With DFT (PBE), we obtain for Na3CoO3 in I-43m a volume of the conventional unit cell of 886.7 Å³, a number of formula units Z of 8 and a volume per atom of 15.83 Å³.
With SevenNet-l3i5 (machine-learned potential), we obtain for LaNiRuGe2 in I-4m2 a volume of the unit cell (Z = 2) of 184.4 Å³ and a volume per atom of 18.44 Å³.
Calculations on Ba3Au2Se2 in I2_13 with r2SCAN meta-GGA yield a conventional cell volume (Z = 4) of 921.8 Å³.
Calculations on Co3Ni2Pt4 in C2/m with r2SCAN meta-GGA yield a unit cell volume of 235.4 Å³ and a number of formula units Z of 2.
With PBE+D3(BJ), we obtain for As8Te9 in R-3m a cell volume (hexagonal axes) of 1330 Å³ and a number of atoms in the cell of 51.
Calculations on HfTi2O6 in Pbcn with r2SCAN+U yield a volume of the unit cell of 379.1 Å³ and a number of formula units Z of 4.
Calculations on PbGeO4 in Cmmm with DFT (PBE) yield a volume of the unit cell (Z = 2) of 144.2 Å³.
With HSE06 hybrid DFT, we obtain for Ca2VO3 in P-3m1 a conventional cell volume (6 atoms) of 73.56 Å³ and a volume per atom of 12.26 Å³.